How well do first-principles methods describe t-Te?

Heat capacity at 300 K
- calculated, r²SCAN+rVV10, quasi-harmonic to first order, at constant pressure, with the electrons' part, if any: 24.9 J/(K mol Te)
- calculated, r²SCAN+rVV10: 25 J/(K mol Te)
- lab: 26 J/(mol K) (heat capacity, 300 K)
- lab: 25.7 J/(mol K) (heat capacity, 293 K)